Calculated properties

At the PBEsol level, Co3Pt2 in P-3m1, trigonal (remark: doubtful; another spin order may be lower) shows a magnetic moment of 5.42 μB/formula unit. At the r²SCAN level, VMo2S4 in C2/m (remark: not the ground state) shows a magnetic moment of 2.75 μB/formula unit. According to PBE, HfZrCo4 in F-43m, cubic has a magnetic moment of 1.87 μB/formula unit. At the HSE06+D3 level, SnTe2 in P-3m1, trigonal shows a magnetic moment of 0.00 μB/formula unit.